First-principles data

GAM gives Al4Co5 [I4/mmm] a volume of the conventional unit cell (18 atoms) of 218.2 Å³. DFT (PBEsol) gives K3LuSi2O6(OH)2 [#2] a volume of the conventional unit cell of 416.3 Å³ and a number of atoms in the cell of 32. r2SCAN meta-GGA gives Nd2Zn5Pb [Cmcm] a volume of the conventional unit cell (Z = 4) of 669.4 Å³. r2SCAN meta-GGA predicts that Ba3SrBiO6 [R-3] has a volume of the conventional unit cell (hexagonal axes, Z = 6) of 1223 Å³. r2SCAN meta-GGA gives Co2Ir2Sb4TeSe3 [#1] a volume of the conventional unit cell (12 atoms) of 236.4 Å³. DFT (PBEsol) gives MnFeCoPd [#99] a volume of the conventional unit cell (4 atoms) of 48.23 Å³. r2SCAN meta-GGA predicts that calcium acetylide-II has a volume of the conventional unit cell of 195.0 Å³ and a number of formula units Z of 4. DFT (PBEsol) predicts that Zr2Co3Ni3 [#47] has a volume of the conventional unit cell (Z = 1) of 100.0 Å³. r2SCAN meta-GGA gives CsRhCuAs2 [#119] a volume of the conventional unit cell of 243.6 Å³ and a number of atoms in the cell of 10. SevenNet-0 (machine-learned potential) gives sinoite (disilicon dinitride oxide) a volume of the conventional unit cell (Z = 4) of 243.5 Å³. r²SCAN+rVV10 predicts that BaLaPdGe [Pmmn] has a volume of the conventional unit cell (8 atoms) of 231.5 Å³ and a volume per atom of 28.94 Å³. MS1 gives CaRh3Ge2 [#191] a volume of the conventional unit cell of 101.7 Å³, a number of formula units Z of 1 and a volume per atom of 16.96 Å³. EAM (force field) gives B2 MgAu [#221] a volume of the conventional unit cell (2 atoms) of 38.17 Å³. r2SCAN meta-GGA predicts that ordered Al0.25In0.75N [#215] has a volume of the conventional unit cell (8 atoms) of 113.2 Å³. DFT (PBEsol) gives Au3N [Pm-3m] a volume of the conventional unit cell of 76.21 Å³ and a number of atoms in the cell of 4. MACE-MPA-0 (machine-learned potential) gives AlB2P2As [#156] a volume of the conventional unit cell (Z = 1) of 90.29 Å³. r²SCAN+rVV10 gives Au4PCl [#147] a volume of the conventional unit cell of 1446 Å³ and a number of formula units Z of 12. r2SCAN meta-GGA gives La5YAg6 [#65] a volume of the conventional unit cell (Z = 2) of 650.4 Å³. r²SCAN+rVV10 gives Sc2SnSiSe6 [#15] a volume of the conventional unit cell of 2168 Å³, a number of formula units Z of 8 and a volume per atom of 27.10 Å³. MACE-MPA-0 (machine-learned potential) predicts that HfNbO4 [#123] has a volume of the conventional unit cell (6 atoms) of 64.65 Å³ and a volume per atom of 10.77 Å³. DFT-LDA predicts that GeSi5C6 [#25] has a volume of the conventional unit cell of 125.4 Å³ and a number of atoms in the cell of 12. DFT (PBE) gives WPtSi [#62] a volume of the conventional unit cell of 176.7 Å³, a number of formula units Z of 4 and a volume per atom of 14.72 Å³. PET-OMat-S (machine-learned potential) predicts that Mg2ZrTiNi4Bi4 [#82] has a volume of the conventional unit cell (24 atoms) of 478.3 Å³. DFT-LDA gives WC-type molybdenum monocarbide a volume of the conventional unit cell (2 atoms) of 20.13 Å³. PET-OMat-S+D3(BJ) (machine-learned potential) gives corundum-type indium(III) sulfide a volume of the conventional unit cell (hexagonal axes, Z = 6) of 665.5 Å³. r2SCAN meta-GGA predicts that BaSb2AlGaO7 [R3] has a volume of the conventional unit cell (hexagonal axes, Z = 3) of 635.8 Å³. r²SCAN+U gives BiCrO3 [C2] a volume of the conventional unit cell of 593.2 Å³ and a number of atoms in the cell of 40. HSE06 hybrid DFT gives ordered Ga0.25Al0.75Se [#156] a volume of the conventional unit cell of 221.4 Å³ and a number of atoms in the cell of 8. HISS gives Hf2Sn [#194] a volume of the conventional unit cell of 127.4 Å³ and a number of atoms in the cell of 6. PBE+D3 gives LiAg2 [P2/m] a volume of the conventional unit cell (6 atoms) of 94.11 Å³ and a volume per atom of 15.68 Å³. r2SCAN meta-GGA gives NdPt2AlSi [P4/nmm] a volume of the conventional unit cell (Z = 2) of 183.3 Å³ and a volume per atom of 18.33 Å³. r²SCAN+rVV10 gives Zn5SeS4 [I-4] a volume of the conventional unit cell (20 atoms) of 398.4 Å³.